KPt2 in Fd-3m, #227
functional: r2SCAN meta-GGA
formation energy: -0.28 eV per atom

ordered AuBr0.5I0.5 in P-421m, #113, uniaxially strained by -1% along [110]
functional: r²SCAN+D3(BJ)
lowest zone-center optical phonon frequency (negative if imaginary): 18.94 1/cm

MgTaN2 in I41/amd, #141
functional: r2SCAN meta-GGA
average volume per atom: 10.2 Å³/atom

Y4Si7 in Pmm2
functional: r2SCAN meta-GGA
DOS at the Fermi level: 0.39 per eV per atom

Ag8Al in I4/mmm
functional: EAM (force field)
average volume per atom: 17.0 Å³/atom

FeNiPt4 in Cmmm, #65
functional: r2SCAN meta-GGA
magnetisation μ0M: 0.79 T
spin polarization at the Fermi level: -33 %

AgScS2 in P-3m1, S vacancy
functional: r²SCAN with HSE06 band edges
remark: further charges may be stable
no-phonon line energy for hole trapping by the defect in charge state +1: 1.03 eV
structural relaxation energy after a defect of charge +1 captures a hole: 0.62 eV
⟨ħω⟩ (h⁺ capture, initial q = +1): 17 meV
Huang–Rhys factor S (lower bound, hole capture, q = +1): 36.9
classical hole capture barrier (q = +1): 0.07 eV

KMn2S2 in I4/mmm, #139
functional: MS-PBEl
remark: doubtful
mean density of states in a window of roughly ±0.2 eV centred on EF: 0.663 states/eV per atom
spin polarisation near the Fermi level: -11.32 %
highest spin magnetic moment among all atomic sites: 2.101 μB

rock salt RbBr in Fm-3m, #225
functional: r²SCAN+rVV10 shifted to the HSE06 gap
photon energy at which the direct absorption coefficient reaches 10 μm⁻¹: 6.32 eV
direct optical absorption coefficient α at λ = 589 nm: 0.00 per μm
ideal solar cell efficiency for a 0.5 μm thick absorber with direct absorption only: 0.0 %

Ti3AlP4 in P-6m2
functional: r²SCAN+rVV10
theoretical density: 3.95 g cm⁻³
formation energy with respect to competing phases: 74 meV per atom
cohesive energy Ec: 5.19 eV per atom
total DOS at the Fermi energy: 0.30 per eV per atom

Y2Sc in I4/mmm
functional: r2SCAN meta-GGA
formation energy: 0.07 eV per atom

Zn4SeS2Te in I-4, -1% biaxial strain in the (100) plane
functional: DFT (PBEsol)
low-frequency dielectric constant: 10.2

ScAgCd2 in Fm-3m
functional: SevenNet-l3i5 (machine-learned potential)
K0: 69 GPa

Sr3Al2P4 in C2/c, C on P's site, site 8f at 0.16 0.08 0.58
functional: HSE06 hybrid DFT
(0/−) defect level above the top of the valence band: 0.50 eV
(0/−) defect level below the bottom of the conduction band: 1.47 eV

CdO in P3m1, #156
functional: r2SCAN meta-GGA
DOS-weighted average phonon frequency ωav: 254 1/cm
equivalent Debye temperature for the first phonon frequency moment: 488 K
largest phonon DOS gap: 140 1/cm
zero-point energy: 47.3 meV per atom
constant-volume specific heat capacity at 298 K: 0.331 J/(g K)
experimental value: CdO (NaCl type, Fm-3m): Debye temperature = 255 K (298 K, diffraction, X-ray Debye-Waller factors)

wurtzite MgTe, native Te interstitial, growth conditions most conducive to defect formation
functional: r²SCAN+rVV10 with HSE06 band edges
E_form (EF at midgap): 1.58 eV

LaAuBi in R-3m, #166
functional: r²SCAN+rVV10
asymmetry parameter of the electric field gradient at La: 0.00

TaW in P-1, #2
functional: r2SCAN meta-GGA
theoretical Eg^SOC: 0.00 eV

ordered Zr4.5Ti0.5In in P4/mmm, #123
functional: r2SCAN meta-GGA
reflectance (λ = 450 nm): 54 %
reflectance (λ = 550 nm): 57 %
reflectance (λ = 633 nm): 60 %
reflectance (λ = 650 nm): 61 %

Ir5Ni in P4/mmm, #123, under biaxial strain of +1% in the (110) plane
functional: HSE12
mean density of states in a window of roughly ±0.2 eV centred on EF: 0.598 states/eV per atom
E_strain: 5.557 meV per atom
average in-plane stress (σxx + σyy)/2 (tensile > 0): 6.404 GPa

Ba8SrMg4H in I4/m, #87
functional: r2SCAN meta-GGA
mean atoms-in-molecules (AIM) charge on Ba: 0.77 e
mean atoms-in-molecules (AIM) charge on Sr: 1.10 e
mean atoms-in-molecules (AIM) charge on Mg: -1.59 e
mean atoms-in-molecules (AIM) charge on H: -0.85 e

Pt2AgS3 in P-3m1, #164
functional: HSE06 hybrid DFT
theoretical widest band gap in the vicinity of the Fermi level: 0.935 eV
theoretical energy separation between the highest filled and lowest empty states: 0.935 eV

C17H11MnN5S2 in C2/c, #15
functional: r²SCAN+rVV10
energy above the ground-state hull: 212 meV per atom
cohesive energy Ec: 5.30 eV per atom
theoretical density: 1.61 g cm⁻³

SrCa2Zn4 in Immm
functional: r2SCAN meta-GGA
worst-axis ρ0λ: 15.0 ×10⁻¹⁶ Ω m²